DFT results

compound, symmetry, theory, result
Zr2Fe3Al, "R-3m, rhombohedral", DFT (r2SCAN), plasma frequency 2.70 eV; rms Fermi velocity 2.32 ×10⁵ m/s; resistivity times mean free path 17.0 ×10⁻¹⁶ Ω m²; lowest plasma frequency 2.64 eV; highest plasma frequency 2.73 eV; resistivity times mean free path along best axis 16.2 ×10⁻¹⁶ Ω m²
Pt9CuAl2, P4/mmm, DFT (r2SCAN), plasma frequency 5.12 eV; rms Fermi velocity 4.15 ×10⁵ m/s; resistivity times mean free path 8.65 ×10⁻¹⁶ Ω m²; lowest plasma frequency 4.47 eV; highest plasma frequency 5.42 eV; resistivity times mean free path along best axis 7.80 ×10⁻¹⁶ Ω m²
Ba3InO, "Pm-3m, cubic", r2SCAN+rVV10, plasma frequency 2.82 eV; rms Fermi velocity 3.87 ×10⁵ m/s; resistivity times mean free path 25.6 ×10⁻¹⁶ Ω m²; spin polarisation of current -51 %
BaNiZn, "Pnma, orthorhombic", DFT (r2SCAN), plasma frequency 2.39 eV; rms Fermi velocity 4.00 ×10⁵ m/s; resistivity times mean free path 36.9 ×10⁻¹⁶ Ω m²; lowest plasma frequency 1.82 eV; highest plasma frequency 3.02 eV; resistivity times mean free path along best axis 26.6 ×10⁻¹⁶ Ω m²
BaPd6As2, P4/mmm, DFT (r2SCAN), plasma frequency 3.30 eV; rms Fermi velocity 3.49 ×10⁵ m/s; resistivity times mean free path 17.1 ×10⁻¹⁶ Ω m²; lowest plasma frequency 2.72 eV; highest plasma frequency 3.55 eV; resistivity times mean free path along best axis 14.3 ×10⁻¹⁶ Ω m²
NbPd3, "P63/mmc, hexagonal", DFT (r2SCAN), plasma frequency 3.94 eV; rms Fermi velocity 3.90 ×10⁵ m/s; resistivity times mean free path 14.9 ×10⁻¹⁶ Ω m²; lowest plasma frequency 3.11 eV; highest plasma frequency 4.29 eV; resistivity times mean free path along best axis 12.5 ×10⁻¹⁶ Ω m²
La3Ga5, "Cmcm, orthorhombic", DFT (r2SCAN), plasma frequency 2.00 eV; rms Fermi velocity 2.65 ×10⁵ m/s; resistivity times mean free path 35.2 ×10⁻¹⁶ Ω m²; lowest plasma frequency 1.61 eV; highest plasma frequency 2.21 eV; resistivity times mean free path along best axis 29.9 ×10⁻¹⁶ Ω m²
Sc6Rh7Al16, "Fm-3m, cubic", DFT (r2SCAN), plasma frequency 2.12 eV; rms Fermi velocity 2.56 ×10⁵ m/s; resistivity times mean free path 31.2 ×10⁻¹⁶ Ω m²
HfCu2Ga2, P4/nmm, DFT (r2SCAN), plasma frequency 5.06 eV; rms Fermi velocity 6.36 ×10⁵ m/s; resistivity times mean free path 12.9 ×10⁻¹⁶ Ω m²; lowest plasma frequency 4.72 eV; highest plasma frequency 5.23 eV; resistivity times mean free path along best axis 12.2 ×10⁻¹⁶ Ω m²
Sc2AuZn2, I4mm, DFT (r2SCAN), plasma frequency 2.78 eV; rms Fermi velocity 3.26 ×10⁵ m/s; resistivity times mean free path 22.9 ×10⁻¹⁶ Ω m²; lowest plasma frequency 1.51 eV; highest plasma frequency 3.24 eV; resistivity times mean free path along best axis 17.8 ×10⁻¹⁶ Ω m²
La3PdAg2In3, "P-62m, hexagonal", DFT (r2SCAN), plasma frequency 2.93 eV; rms Fermi velocity 3.62 ×10⁵ m/s; resistivity times mean free path 21.7 ×10⁻¹⁶ Ω m²; lowest plasma frequency 2.52 eV; highest plasma frequency 3.62 eV; resistivity times mean free path along best axis 13.8 ×10⁻¹⁶ Ω m²
Sn2Ge4Te7, "R-3m, rhombohedral", r2SCAN+rVV10, plasma frequency 2.30 eV; rms Fermi velocity 3.78 ×10⁵ m/s; resistivity times mean free path 37.7 ×10⁻¹⁶ Ω m²; lowest plasma frequency 1.54 eV; highest plasma frequency 2.60 eV; resistivity times mean free path along best axis 29.8 ×10⁻¹⁶ Ω m²